r2SCAN predicts that SrNb2V2O11 in Cm, monoclinic (remark: has imaginary modes) has an ion-clamped dielectric constant of 4.54, a refractive index of 2.13, an optical anisotropy Δn of 0.175, a sub-bandgap reflectance of 0.130, an electronic contribution to the polarizability of 30.6 Å³ per formula unit and a highest polar longitudinal optical phonon frequency of 1013 cm⁻¹.
PET-OMat-S (machine-learned potential) predicts that NbIn3 in Fmmm, orthorhombic has an average volume per atom of 21.4 Å^3/atom.